First-principles data

hafnium zirconium niobium nitride (HfZrNbN3) (space group #164) by DFT (PBEsol) -> cell volume (Z = 2) 134.3 Å³